When SrTa2N4 (Cmcm) is calculated with HSE06 with spin–orbit coupling, the intrinsic a-axis thermopower at 600 K is -700 μV/K, the intrinsic a-axis thermopower at 900 K is -485 μV/K, the Sb (undoped, 600 K) is -638 μV/K and the Sb (undoped, 900 K) is -453 μV/K.
When ordered Cd0.875Zn0.125Te (F-43m) is calculated with r2SCAN with spin–orbit coupling (remark: The undoped crystal's own electrons and holes change the coefficient by 10 μV/K or more up to 10¹⁸ per cm³ at 900 K, and the second set's often at heavier doping and lower temperature too. Those values hang on the gap, and on giving electrons and holes the same relaxation time. r2SCAN usually makes a gap too narrow. HSE06 gives these bands a gap of 1.32 eV), the thermoelectric power of the undoped crystal at 600 K is -559 μV/K and the thermoelectric power of the undoped crystal at 900 K is -365 μV/K.
When CdZnSi2P4 (I-4) is calculated with r2SCAN with spin–orbit coupling, the thermoelectric power of the undoped crystal at 900 K is -282 μV/K.
We ran r2SCAN with spin–orbit coupling on CaIn2As2 (R-3m) (remark: The undoped crystal's own electrons and holes change the coefficient by 10 μV/K or more up to 10¹⁸ per cm³ at 600 K and up to 10¹⁹ at 900 K, and the second set's often at heavier doping and lower temperature too. Those values hang on the gap, and on giving electrons and holes the same relaxation time. r2SCAN usually makes a gap too narrow. HSE06 gives these bands a gap of 0.44 eV) and found that its intrinsic a-axis thermopower at 300 K is -452 μV/K, its intrinsic a-axis thermopower at 600 K is -270 μV/K, its intrinsic a-axis thermopower at 900 K is -200 μV/K and its Seebeck coefficient Sc of the undoped material at 900 K is 86 μV/K.
When BaCuScS3 (Cmcm) is calculated with HSE06 with spin–orbit coupling, the intrinsic a-axis thermopower at 900 K is -318 μV/K, the Sb (undoped, 900 K) is -495 μV/K and the Seebeck coefficient Sc of the undoped material at 900 K is 166 μV/K.
When Sr4Bi2O (P2_1/m) is calculated with r2SCAN with spin–orbit coupling (remark: The undoped crystal's own electrons and holes change the coefficient by 10 μV/K or more up to 10¹⁹ per cm³ at 600 K and up to 10²⁰ at 900 K, and the second set's often at heavier doping and lower temperature too. Those values, of which some even have their sign reversed, hang on the gap, and on giving electrons and holes the same relaxation time. r2SCAN usually makes a gap too narrow. HSE06 gives these bands a gap of 0.14 eV), the thermoelectric power of the undoped crystal at 300 K is -166 μV/K, the thermoelectric power of the undoped crystal at 600 K is -118 μV/K and the thermoelectric power of the undoped crystal at 900 K is -101 μV/K.
We ran r2SCAN with spin–orbit coupling on ordered Ge0.4375Si0.5625 (Pm) (remark: The undoped crystal's own electrons and holes change the coefficient by 10 μV/K or more up to 10¹⁸ per cm³ at 600 K and up to 10¹⁹ at 900 K, and the second set's often at heavier doping and lower temperature too. Those values hang on the gap, and on giving electrons and holes the same relaxation time. r2SCAN usually makes a gap too narrow. HSE06 gives these bands a gap of 0.95 eV) and found that its Seebeck coefficient S of the undoped material at 300 K along the principal axis of lowest conductivity is -304 μV/K, its Seebeck coefficient S of the undoped material at 600 K along the principal axis of lowest conductivity is -96 μV/K and its Seebeck coefficient S of the undoped material at 900 K along the principal axis of lowest conductivity is -39 μV/K.
When AgBi2RhO6 (R3) is calculated with r2SCAN with spin–orbit coupling (remark: The undoped crystal's own electrons and holes change the coefficient by 10 μV/K or more up to 10¹⁹ per cm³ at 300 K, up to 10²⁰ at 600 K and up to 10²¹ at 900 K, and the second set's often at heavier doping and lower temperature too. Those values, of which some even have their sign reversed, hang on the gap, and on giving electrons and holes the same relaxation time. r2SCAN usually makes a gap too narrow. HSE06 gives these bands a gap of 0.86 eV), the thermoelectric power of the undoped crystal at 300 K is -146 μV/K, the thermoelectric power of the undoped crystal at 600 K is -114 μV/K and the thermoelectric power of the undoped crystal at 900 K is -100 μV/K.
We ran HSE06 with spin–orbit coupling on BiTeSe (C2/m) and found that its thermoelectric power of the undoped crystal at 300 K is 49 μV/K, its thermoelectric power of the undoped crystal at 600 K is 36 μV/K and its thermoelectric power of the undoped crystal at 900 K is 3 μV/K.
When Ba2AuN (R-3m) is calculated with HSE06 with spin–orbit coupling, the intrinsic a-axis thermopower at 600 K is -388 μV/K, the intrinsic a-axis thermopower at 900 K is -296 μV/K, the Seebeck coefficient Sc of the undoped material at 600 K is -129 μV/K and the Seebeck coefficient Sc of the undoped material at 900 K is -105 μV/K.
We ran HSE06 with spin–orbit coupling on Cu2BeGeS4 (I-42m) and found that its intrinsic a-axis thermopower at 900 K is -373 μV/K and its Seebeck coefficient Sc of the undoped material at 900 K is 444 μV/K.
When NaCl-type ScAs is calculated with HSE06 with spin–orbit coupling, the thermoelectric power of the undoped crystal at 300 K is -5 μV/K, the thermoelectric power of the undoped crystal at 600 K is -10 μV/K and the thermoelectric power of the undoped crystal at 900 K is -15 μV/K.
We ran r2SCAN with spin–orbit coupling on La6Ge3S14 (P3) and found that its intrinsic a-axis thermopower at 900 K is -423 μV/K and its Seebeck coefficient Sc of the undoped material at 900 K is -368 μV/K.
When paraelectric SbSI (Pnma) is calculated with r2SCAN with spin–orbit coupling, the thermoelectric power of the undoped crystal at 900 K is -462 μV/K.
We ran r2SCAN with spin–orbit coupling on Ba5Au2O8 (I4/mmm) and found that its thermoelectric power of the undoped crystal at 900 K is -645 μV/K.
We ran r2SCAN with spin–orbit coupling on ordered ZnTe0.8Se0.2 (P3m1) (remark: The undoped crystal's own electrons and holes change the coefficient by 10 μV/K or more up to 10¹⁸ per cm³ at 900 K, and the second set's often at heavier doping and lower temperature too. Those values hang on the gap, and on giving electrons and holes the same relaxation time. r2SCAN usually makes a gap too narrow. HSE06 gives these bands a gap of 1.22 eV) and found that its intrinsic a-axis thermopower at 600 K is -221 μV/K and its intrinsic a-axis thermopower at 900 K is -187 μV/K.
We ran r2SCAN with spin–orbit coupling on TlBiS2 (R-3m) (remark: The undoped crystal's own electrons and holes change the coefficient by 10 μV/K or more up to 10¹⁸ per cm³ at 300 K, up to 10¹⁹ at 600 K and up to 10¹⁹ at 900 K, and the second set's often at heavier doping and lower temperature too. Those values, of which some even have their sign reversed, hang on the gap, and on giving electrons and holes the same relaxation time. r2SCAN usually makes a gap too narrow. HSE06 gives these bands a gap of 0.27 eV) and found that its intrinsic a-axis thermopower at 300 K is -37 μV/K, its intrinsic a-axis thermopower at 600 K is -43 μV/K, its intrinsic a-axis thermopower at 900 K is -44 μV/K, its Seebeck coefficient Sc of the undoped material at 300 K is 0 μV/K, its Seebeck coefficient Sc of the undoped material at 600 K is -22 μV/K and its Seebeck coefficient Sc of the undoped material at 900 K is -25 μV/K.
We ran r2SCAN with spin–orbit coupling on Cu3PS4 (I-42m) (remark: The undoped crystal's own electrons and holes change the coefficient by 10 μV/K or more up to 10¹⁸ per cm³ at 900 K, and the second set's often at heavier doping and lower temperature too. Those values hang on the gap, and on giving electrons and holes the same relaxation time. r2SCAN usually makes a gap too narrow. HSE06 gives these bands a gap of 2.11 eV) and found that its intrinsic a-axis thermopower at 600 K is -276 μV/K, its intrinsic a-axis thermopower at 900 K is -206 μV/K, its Seebeck coefficient Sc of the undoped material at 600 K is 428 μV/K and its Seebeck coefficient Sc of the undoped material at 900 K is 423 μV/K.
We ran HSE06 with spin–orbit coupling on ordered SnTe0.2S0.8 (C2/m) and found that its Seebeck coefficient S of the undoped material at 600 K along the principal axis of lowest conductivity is -21 μV/K and its Seebeck coefficient S of the undoped material at 900 K along the principal axis of lowest conductivity is -16 μV/K.
We ran r2SCAN with spin–orbit coupling on ZnIn2TeS3 (P1) and found that its thermoelectric power of the undoped crystal at 900 K is -474 μV/K.
We ran HSE06 with spin–orbit coupling on Sr5Bi3F (I4/mcm) and found that its thermoelectric power of the undoped crystal at 300 K is 8 μV/K, its thermoelectric power of the undoped crystal at 600 K is 15 μV/K and its thermoelectric power of the undoped crystal at 900 K is 16 μV/K.
We ran r2SCAN with spin–orbit coupling on Ag2InGaO4 (P-3m1) (remark: The undoped crystal's own electrons and holes change the coefficient by 10 μV/K or more up to 10¹⁸ per cm³ at 600 K and up to 10¹⁹ at 900 K, and the second set's often at heavier doping and lower temperature too. Those values, of which some even have their sign reversed, hang on the gap, and on giving electrons and holes the same relaxation time. r2SCAN usually makes a gap too narrow. HSE06 gives these bands a gap of 1.74 eV) and found that its intrinsic a-axis thermopower at 600 K is -338 μV/K, its intrinsic a-axis thermopower at 900 K is -196 μV/K, its Seebeck coefficient Sc of the undoped material at 600 K is -550 μV/K and its Seebeck coefficient Sc of the undoped material at 900 K is -371 μV/K.
We ran r2SCAN with spin–orbit coupling on Bi2ZnTiO6 (Cm) and found that its Seebeck coefficient along the maximum-conductivity direction at zero doping and T = 900 K is -143 μV/K, its thermoelectric power of the undoped crystal along its second-best conducting axis at 900 K is -53 μV/K and its Seebeck coefficient S of the undoped material at 900 K along the principal axis of lowest conductivity is -892 μV/K.
We ran r2SCAN with spin–orbit coupling on Ca5Ge3 (I4/mcm) (remark: The undoped crystal's own electrons and holes change the coefficient by 10 μV/K or more up to 10²¹ per cm³ at 300 K, up to 10²¹ at 600 K and up to 10²¹ at 900 K, and the second set's often at heavier doping and lower temperature too. Those values, of which some even have their sign reversed, hang on the overlap, and on giving electrons and holes the same relaxation time. r2SCAN can close a real gap. HSE06 gives these bands no gap) and found that its intrinsic a-axis thermopower at 300 K is -33 μV/K, its intrinsic a-axis thermopower at 600 K is -59 μV/K, its intrinsic a-axis thermopower at 900 K is -71 μV/K, its Seebeck coefficient Sc of the undoped material at 300 K is 48 μV/K, its Seebeck coefficient Sc of the undoped material at 600 K is 54 μV/K and its Seebeck coefficient Sc of the undoped material at 900 K is 58 μV/K.